Simulation summary

1. ZrO$_{2}$/crystalline Ti$_{3}$WC$_{4}$ interface, interfacial oxygen 7 nm⁻²: r2SCAN (remark: a learned potential made the glass) workfunction of the detached gate metal 5.452 eV
2. orthorhombic KTl$_{3}$Cl$_{4}$ (space group No. 65): HSE06 computed direct gap E$_{g}$^dir 3.22 eV, computed electronic band gap E$_{g}$ with SOC included 2.92 eV, computed lowest direct energy gap with spin–orbit effects 2.93 eV
3. SnAsSe$_{3}$, 2D sheet, 180°-twisted bilayer, Se-on-Se stacking: r2SCAN E$_{vac}$ − E$_{F}$ 5.14 eV
4. rhombohedral MgPtF$_{6}$ (space group No. 148), calculated at 600 K: r2SCAN upper cut-off frequency enclosing 50% of the integrated spectral thermal conductivity κ(ω) 59 cm⁻¹, upper cut-off frequency enclosing 90% of the integrated spectral thermal conductivity κ(ω) 206 cm⁻¹